Crystal  Space group  System  Method  Remark  Result  observed
NH4B6PO10(OH)4·H2O  P-1  -  r2SCAN+rVV10  -  ΔE_hull 1 meV per atom; E_coh per atom 5.26 eV per atom; D_calc 1.99 g/cm3  -
KTbP4O12  P2_1  -  DFT (r2SCAN)  -  shear modulus G 40.6 GPa; Young modulus 98.0 GPa; ν 0.21; D_calc 3.59 g/cm3; bulk modulus −V(∂P/∂V) 54.8 GPa; elastic anisotropy (universal index) 0.34  -
Cs2ReF6  P-3m1  -  DFT (r2SCAN)  -  average Bader volume per Cs atom 33.2 Å³; average Bader volume per Re atom 11.6 Å³; average Bader volume per F atom 15.4 Å³  -
Mn2GaN  P63/mmc  -  DFT (r2SCAN)  -  Mn 3d contribution to N(EF) in states per eV per Mn atom 0.53; Ga 4s contribution to N(EF) in states per eV per Ga atom 0.095; Ga 4p contribution to N(EF) in states per eV per Ga atom 0.26; N 2p contribution to N(EF) in states per eV per N atom 0.18  -
ordered Ga0.75Al0.25As  R3m  -  hybrid DFT (HSE06)  -  calculated largest energy gap near the Fermi level 1.545 eV; calculated gap between the highest occupied and lowest unoccupied levels 1.545 eV  Ga0.75Al0.25As (alloy, F-43m): band gap 1.81 eV (film, 300 K, direct, reflectivity)
α-V2O5  Pmmn  -  r2SCAN+rVV10 and r2SCAN  -  strongest IR peak position 499 cm^-1; intensity of the strongest infrared line 4125 km/mol; infrared intensity sum 12105 km/mol; highest infrared-active longitudinal optical mode frequency 1104 cm^-1  -
ScNb2Si2  P4/mbm  neutral vacancy on the silicon sublattice, 30-atom supercell, elemental reference states  rMS-RPBEl  doubtful: it includes the strain energy of another functional's geometry  defect formation energy 3.65 eV  -
DyAgSe2  I4_1md  -  r2SCAN shifted to the HSE06 gap  -  long-wavelength refractive index 2.75; electronic part of the relative permittivity (εel) 7.55; refractive index at 589 nm 3.04; long-wavelength refractive-index anisotropy 0.116; double refraction for 589 nm light 0.158; energy at which direct absorption first reaches 1 per micrometre 2.59 eV  -
Ga4PNSb2  Amm2  -  PET-OMat-S (machine-learned potential)  -  θD from elastic constants 260.1 K  -
Fe2CoPt  P4/mmm  -  DFT (r2SCAN)  -  absolute local spin moment on Fe including SOC 3.18 μ_B; absolute local spin moment on Co including SOC 1.97 μ_B  -
rhombohedral WS2  -  -  r2SCAN+rVV10  -  gravimetric heat capacity (T = 300 K) 0.255 J/(g K)  -
Ba2Te2S5  P-1  -  r2SCAN+rVV10  -  Ba-site Vzz -4.10 ×10²¹ V/m²; (Vxx − Vyy)/Vzz at the Ba site 0.49; Ba quadrupolar coupling constant CQ (absolute value) 23.4 MHz; position of the highest-frequency peak in the barium NQR spectrum 12.2 MHz; Te-site Vzz -63.9 ×10²¹ V/m²; (Vxx − Vyy)/Vzz at the Te site 0.38  -